DFT results

## monoclinic K3DyAs2S8 (C2/c, #15), (010) surface plane, outermost layer a half layer of K, subsurface KS2
r2SCAN+rVV10 results
remark: 4f levels left out
mean of the two principal surface stresses (tension positive): 0.2 N/m

## orthorhombic SrCo2Sn8 (Cccm, #66), (110) surface plane, outermost layer a half layer of Sn, subsurface Sr
r2SCAN results
mean of the two principal surface stresses (tension positive): 1.4 N/m

## orthorhombic HfZrCuSi4 (Cmcm, #63), (010) surface plane, outermost layer Si, subsurface Hf
r2SCAN results
mean of the two principal surface stresses (tension positive): 0.6 N/m

## Cs2U2O7 (C2/m), (20-1) surface, ending in O over O and U
r2SCAN results
mean of the two principal surface stresses (tension positive): 0.4 N/m

## orthorhombic DyAsTe (Pnma, #62), (102) surface plane, outermost layer As, subsurface Te
r2SCAN results
remark: 4f levels left out
mean of the two principal surface stresses (tension positive): 0.6 N/m

## CrTi3S6 (R-3), (10-10) surface, ending in CrTi3S6 over CrTi3S6
r2SCAN results
mean of the two principal surface stresses (tension positive): -0.3 N/m

## pyroxene-type BiGaO3, (001) surface plane, outermost layer a half layer of O, subsurface Ga
r2SCAN results
mean of the two principal surface stresses (tension positive): 1.0 N/m

## tetragonal YbFe2Ge2 (I4/mmm, #139), (001) surface plane, outermost layer a half layer of Yb, subsurface Ge
r2SCAN results
mean of the two principal surface stresses (tension positive): 1.4 N/m

## rhombohedral Sc6MoO12 (R-3, #148), (0001) surface plane, outermost layer 3 O, subsurface 3 O and 3 Sc
r2SCAN results
mean of the two principal surface stresses (tension positive): 2.6 N/m

## tetragonal CdIn2SiAs4 (I-42m, #121), (001) surface plane, outermost layer a half layer of In, subsurface 2 As
r2SCAN+rVV10 results
mean of the two principal surface stresses (tension positive): 0.5 N/m

## Tl2Se3 (C2/c), (001) surface, ending in half a plane of Se over Se and Tl
r2SCAN+rVV10 results
mean of the two principal surface stresses (tension positive): 0.2 N/m

## SrPt4Ag (F-43m), (100) surface, ending in half a plane of Ag over 2 Pt
r2SCAN results
mean of the two principal surface stresses (tension positive): 1.0 N/m

## cubic Sc4Ir7Ge6 (Im-3m, #229), (100) surface plane, outermost layer a half layer of Sc4Ir2, subsurface Ge
r2SCAN results
mean of the two principal surface stresses (tension positive): 1.4 N/m

## hexagonal TbPt2Sn (P63/mmc, #194), (10-13) surface plane, outermost layer a half layer of Sn, subsurface TbPt2
r2SCAN results
mean of the two principal surface stresses (tension positive): 1.1 N/m

## orthorhombic Sr3Al2Si2 (Immm, #71), (001) surface plane, outermost layer Sr, subsurface Si
r2SCAN results
mean of the two principal surface stresses (tension positive): 1.0 N/m

## Sc4C3 (I-43d), (110) surface, ending in half a plane of C over C and Sc
r2SCAN results
mean of the two principal surface stresses (tension positive): -0.4 N/m

## KAs4O6(N3) (P6/mmm), (0001) surface, ending in half a plane of K over 3 O
r2SCAN results
mean of the two principal surface stresses (tension positive): -0.5 N/m

## La2Ni2In (Pbam), (100) surface, ending in La over Ni
r2SCAN results
mean of the two principal surface stresses (tension positive): 0.7 N/m

## Sn3BiAs4 (Cmmm), (201) surface, ending in Sn3BiAs4 over Sn3BiAs4
r2SCAN+rVV10 results
mean of the two principal surface stresses (tension positive): 1.2 N/m

## tetragonal LaZn2InAl (I-4m2, #119), (112) surface plane, outermost layer Zn, subsurface LaInAl
r2SCAN results
mean of the two principal surface stresses (tension positive): 0.9 N/m

## orthorhombic Cu2SiSe3 (Cmc21, #36), (010) surface plane, outermost layer Cu2SiSe3, subsurface Cu2SiSe3
r2SCAN results
mean of the two principal surface stresses (tension positive): 0.2 N/m

## orthorhombic K2S3 (Cmc21, #36), (110) surface plane, outermost layer K, subsurface S and S
r2SCAN+rVV10 results
mean of the two principal surface stresses (tension positive): 0.0 N/m

## SbTeSe3 (P21/m), (110) surface, ending in half a plane of Sb over Te
r2SCAN+rVV10 results
mean of the two principal surface stresses (tension positive): 0.1 N/m

## orthorhombic Sr4CoHfO8 (Cmmm, #65), (010) surface plane, outermost layer O, subsurface O and 2 Sr
r2SCAN+U results
mean of the two principal surface stresses (tension positive): 1.4 N/m

## LaRh (Cmcm), (110) surface, ending in La over Rh
r2SCAN results
mean of the two principal surface stresses (tension positive): 1.8 N/m

## Ca3In2P4 (Pnnm), (100) surface, ending in half a plane of Ca over In
r2SCAN results
mean of the two principal surface stresses (tension positive): 0.4 N/m

## Ag2HgSiTe2Se2 (C2), (100) surface, ending in Ag over Te
r2SCAN+rVV10 results
mean of the two principal surface stresses (tension positive): 0.2 N/m

## tetragonal Sc2Rh5GaB2 (P4/mbm, #127), (110) surface plane, outermost layer a half layer of Ga, subsurface ScRh2
r2SCAN results
mean of the two principal surface stresses (tension positive): 1.9 N/m

## monoclinic BiAlS3 (P21/c, #14), (10-2) surface plane, outermost layer S, subsurface Bi
r2SCAN+rVV10 results
mean of the two principal surface stresses (tension positive): 0.3 N/m

## orthorhombic KSrPS4 (Pnma, #62), (100) surface plane, outermost layer K, subsurface S
r2SCAN+rVV10 results
mean of the two principal surface stresses (tension positive): 0.1 N/m

## ThSiSe (I4/mmm), (103) surface, ending in half a plane of Si over Se
r2SCAN results
mean of the two principal surface stresses (tension positive): 1.3 N/m

## Ruddlesden-Popper Ba2ZrS4, (001) surface plane, outermost layer S, subsurface Ba
r2SCAN+rVV10 results
mean of the two principal surface stresses (tension positive): 0.6 N/m